First-principles data

According to DFT (r2SCAN), MgSb$_{2}$ in Pna2$_{1}$, #33 has a theoretical density of 4.107 g/cm^3, an average nearest-neighbor distance of 2.805 angstrom, a cell length a of 11.19 angstrom, a b-axis lattice constant of 6.193 angstrom, a c lattice constant of 6.248 angstrom and a mean distance d$_{avg}$ of the 2 nearest atoms from the Sb site of 2.814 angstrom.
At the r2SCAN+rVV10 level, Bi$_{8}$Te$_{9}$ in R$\bar{3}$m, #166 shows a Fermi-level DOS projected onto Bi 6s orbitals (per eV per Bi atom) of 0.001, a Fermi-level DOS projected onto Bi 6p orbitals (per eV per Bi atom) of 0.021, a Fermi-level DOS projected onto Te 5s orbitals (per eV per Te atom) of 0.002 and a Fermi-level DOS projected onto Te 5p orbitals (per eV per Te atom) of 0.003.
According to DFT (r2SCAN), a P atom occupying a S lattice site in SSb$_{3}$Sc$_{5}$ in P$\bar{3}$1m, #162 (1-in-6 replacement) has a density of states N(E) averaged over approximately E$_{F}$ ± 0.4 eV of 0.683 states/eV per atom.
According to r2SCAN+rVV10, ZrSnCl6 in P-31c has an electric field gradient V$_{zz}$ at Cl of -6.33 ×10²¹ V/m², a chlorine electric field gradient (EFG) asymmetry parameter of 0.53, an absolute value of the nuclear quadrupole coupling constant of chlorine of 12.5 MHz and a position of the highest-frequency peak in the chlorine NQR spectrum of 6.54 MHz.
At the DFT (r2SCAN) level, LaPd$_{4}$Y in Cmcm, #63 shows an ε″ (interband, 3 eV) of 14 and an ε″ (interband, 5 eV) of 8.8.
At the DFT (r2SCAN) level, CaYPdAu in Amm2 shows an elastic constant C$_{11}$ of 103 GPa, an elastic constant C$_{12}$ of 62.6 GPa, an elastic constant C$_{13}$ of 62.5 GPa, an elastic constant C$_{22}$ of 89.7 GPa, an elastic constant C$_{23}$ of 46.6 GPa and an elastic constant C$_{33}$ of 110 GPa.
According to hybrid DFT (HSE06), electrons in HoN in Fm-3m has a highest power factor normalised by the relaxation time at 300 K of 9.0 ×10¹⁰ W/(m K² s), a highest power factor normalised by the relaxation time at 600 K of 24 ×10¹⁰ W/(m K² s) and a highest power factor normalised by the relaxation time at 900 K of 43 ×10¹⁰ W/(m K² s).
At the r2SCAN shifted to the HSE06 gap level, LiGaSnO4 in Imma shows a long-wavelength refractive index of 1.83, a high-frequency dielectric constant of 3.33, a real part of the complex refractive index at 589 nm of 1.85, a long-wavelength birefringence of 0.025, a birefringence (λ = 589 nm) of 0.026 and an Abbe coefficient of 44.
According to DFT (r2SCAN), Aurivillius-phase Bi$_{2}$FNbO$_{5}$ in Pca2$_{1}$, #29 has a high-frequency dielectric constant of 5.53, an ionic dielectric constant ε$_{ion}$ of 87.2, a refractive index of 2.35, a birefringence of 0.201, a below-gap reflectance of 0.163 and a clamped-ion polarisability of 17.6 Å³ per formula unit.
According to DFT (r2SCAN), La$_{6}$Mg$_{23}$Te in Fm$\bar{3}$m, #225 has an average Bader volume of La of 29.9 Å3, an average Bader volume of Mg of 24.9 Å3 and an average Bader volume of Te of 40.8 Å3.
At the DFT-PBEsol level, a (110)-oriented surface of CuPd$_{2}$V in P4/mmm, #123 (5.8-Å-thick slab) shows a work function of 4.82 eV.
According to r2SCAN+rVV10, As$_{2}$CdZn$_{2}$ in I4$_{1}$/acd, #142 has a magnetic moment of 0.00 Bohr magnetons per atom.